Task: estimate the r2SCAN result for a random alloy of Ti0.25Ta0.75Fe2 (P63/mmc).
Answer: alloy mixing energy E_mix 6.3 meV atom⁻¹, ΔH_mix/[x(1 − x)] 0.101 eV per shared site, net spin magnetization 1.35 μ_B/atom, density 10.69 g/cc and relative volume deviation from Vegard's law -0.2 %

Task: estimate the r2SCAN result for a randomly mixed alloy of Ni2Hf0.5Ta0.5Al (Fm-3m, no. 225).
Answer: alloy mixing energy E_mix -6.4 meV atom⁻¹, ΔH_mix/[x(1 − x)] -0.102 eV per shared site, density 10.01 g/cc and relative volume deviation from Vegard's law 0.1 %

Q: What does r2SCAN+rVV10 give for a randomly mixed alloy of Ca4BiAsO (I4/mmm, no. 139)?
A: The alloy mixing energy E_mix is 12.0 meV atom⁻¹, the ΔH_mix/[x(1 − x)] is 0.168 eV per shared site, the density is 4.50 g/cc and the relative volume deviation from Vegard's law is 0.4 %.

Q: What does r2SCAN+U give for a randomly mixed alloy of GdCr0.75V0.25O3 (Pnma, no. 62)?
A: The alloy mixing energy E_mix is 1.7 meV atom⁻¹, the ΔH_mix/[x(1 − x)] is 0.044 eV per shared site, the net spin magnetization is 0.00 μ_B/atom, the density is 7.58 g/cc and the relative volume deviation from Vegard's law is -0.1 %.